DFT results

CsCrOsO6 in P312 by r2SCAN meta-GGA => energy above hull 108 meV/atom, cohesive energy 4.85 eV/atom, density 5.18 g/cm³, formation energy with spin-orbit coupling -1.592 eV/atom
IrNb4S8 in P63/mmc by r2SCAN meta-GGA => plasma frequency 1.77 eV, rms Fermi velocity 2.99 ×10⁵ m/s, resistivity times mean free path 50.4 ×10⁻¹⁶ Ω m², lowest plasma frequency 1.76 eV, highest plasma frequency 1.77 eV, resistivity times mean free path along best axis 46.5 ×10⁻¹⁶ Ω m²
B1 Ca1 Cu1 Ni3 in P6/mmm, No. 191 by r2SCAN meta-GGA => elastic constant (C11) 225 GPa, elastic constant (C12) 90.0 GPa, elastic constant (C13) 85.2 GPa, elastic constant (C33) 273 GPa, elastic constant (C44) 61.3 GPa
C1 Nb2 Si1 Zr1 in Cmcm, No. 63 by r2SCAN meta-GGA => bulk modulus 204 GPa
Al4 Lu1 Ni2 Sc1 in Amm2, No. 38, superlattice with 1/1 periodicity by MS0 => density of states within about 0.4 eV of the Fermi level 0.421 states/eV per atom
TaRu3Ge2 in P4/mmm by r2SCAN meta-GGA => bulk modulus 245 GPa
silicon(IV) oxide in I-42d, No. 122, N at the O position by r2SCAN with HSE06 band edges => unpaired electrons (charge +1) 2, unpaired electrons (charge 0) 1, unpaired electrons (charge -1) 0.00
In1 La2 O1 Sr1 in P4/mmm, No. 123 by r2SCAN+rVV10 (remark: metallic, and in good metals electrons carry most of the heat) => bulk over shear modulus 1.55, longitudinal sound speed 4.33 km/s, transverse sound speed 2.55 km/s, mean sound speed 2.83 km/s, Debye temperature 283 K, minimum lattice thermal conductivity 0.59 W/(m K)
NbBe3 in R-3m by r2SCAN+rVV10 => density 4.75 g/cm³, energy above competing phases -41 meV/atom, cohesive energy 4.86 eV/atom, states at Fermi level 0.29 per eV per atom; vs measured: density 4.726 g/cm³ (X-ray density)
Pb2 Pt1 S2 Se1 in C2/c, No. 15 by r2SCAN meta-GGA => volume 24 Å³/atom
ScAl3 (111) on top of BaNiO3 (10-10) by r2SCAN+rVV10 (remark: this method failed a lab check: work of separation) => work of separation 3.47 J/m²
Ba8In8O19 in Cm by r2SCAN meta-GGA => shear modulus 41.6 GPa, Young's modulus 109 GPa, Poisson ratio 0.31, density 6.34 g/cm³, hydrostatic bulk modulus 96.1 GPa, universal anisotropy index 0.23